First-principles data

Crystal & Symmetry & Functional & Result \\
\hline
Na$_2$SiO$_3$ (sodium metasilicate) & Cmc2$_1$ & revPBE & cell volume V 331.2 Å³; number of formula units Z 4; volume per atom 13.80 Å³ \\
InMg$_5$ & P-62m & DFT (LDA) & cell volume (6 atoms) 133.5 Å³ \\